DFT results

## C2H4N4 (space group P21/c)
vdW-DF-cx results
unit cell volume (40 atoms): 409.3 Å³
volume per atom: 10.23 Å³

## Ag3Zr6TiHf2 (space group Cmmm)
PBEsol results
unit cell volume: 485.1 Å³
number of atoms in the cell: 24
volume per atom: 20.21 Å³

## OsFeO4 (space group P21/c)
r2SCAN+U results
unit cell volume: 128.0 Å³
number of formula units Z: 2

## GaZr2Mg (space group P4/mmm)
MS2 results
unit cell volume: 78.67 Å³
number of formula units Z: 1
volume per atom: 19.67 Å³

## ordered Ga0.5Al0.5NO4 (space group C2)
PBE results
unit cell volume (24 atoms): 266.4 Å³
volume per atom: 11.10 Å³

## ZnCo2ZrHf (space group Imm2)
PET-OMat-S (machine-learned potential) results
unit cell volume: 157.1 Å³
number of formula units Z: 2

## Al3RuHf2 (space group R-3m)
LDA results
unit cell volume (hexagonal axes): 289.1 Å³
number of atoms in the cell: 18

## Pd2Yb (space group Fd-3m)
r²SCAN results
unit cell volume (24 atoms): 433.5 Å³
volume per atom: 18.06 Å³